formula	space group	functional	result
La$_2$P$_3$N$_7$	C2/c	r2SCAN meta-GGA	electron Fröhlich coupling constant 2.16; electron-polaron binding energy E$_b$ 151 meV; average energy of the polar longitudinal-optic modes 68 meV
4H-AlN	P63mc	r2SCAN meta-GGA	electron Fröhlich coupling constant 0.831; electron-polaron binding energy E$_b$ 95 meV; electron effective mass including polaronic renormalisation 0.53 m0; hole–LO-phonon Fröhlich coupling α$_h$ 1.73; polaronic binding energy of a hole 201 meV
As$_2$SeS$_2$	P2$_1$/c	r²SCAN+rVV10 and r²SCAN	electron Fröhlich coupling constant 0.691; electron-polaron binding energy E$_b$ 18 meV; electron effective mass including polaronic renormalisation 0.66 m0; average energy of the polar longitudinal-optic modes 26 meV
Rb2LaNb2O7Cl	P4/mmm	r2SCAN meta-GGA	electron Fröhlich coupling constant 3.99; electron-polaron binding energy E$_b$ 201 meV; average energy of the polar longitudinal-optic modes 52 meV
CaGaSbO$_5$	C2/c	r2SCAN meta-GGA	electron Fröhlich coupling constant 1.92; electron-polaron binding energy E$_b$ 115 meV; electron effective mass including polaronic renormalisation 0.52 m0; hole–LO-phonon Fröhlich coupling α$_h$ 5.69; average energy of the polar longitudinal-optic modes 59 meV
Hf2O(AsO4)2	C2/m	r2SCAN meta-GGA	electron Fröhlich coupling constant 2.27; electron-polaron binding energy E$_b$ 161 meV; electron effective mass including polaronic renormalisation 0.95 m0; hole–LO-phonon Fröhlich coupling α$_h$ 6.14; average energy of the polar longitudinal-optic modes 69 meV
BaEr$_2$Si$_3$O$_{10}$	P2$_1$/m	r2SCAN meta-GGA	electron Fröhlich coupling constant 2.56; electron-polaron binding energy E$_b$ 147 meV; electron effective mass including polaronic renormalisation 0.77 m0; average energy of the polar longitudinal-optic modes 55 meV
Na3AsS3	P213	r2SCAN meta-GGA	electron Fröhlich coupling constant 6.31; average energy of the polar longitudinal-optic modes 28 meV